Simulation summary

- TaO2F (P21/c): r2SCAN+rVV10 crystallographic density Dx 7.82 g/cm^3, crystal binding energy relative to isolated atoms 6.97 eV/atom